Within DFT (PBEsol), trigonal InGa5PBi5 in P3m1 is found to have a conventional cell volume of 366.8 Å³ and a number of formula units Z of 1.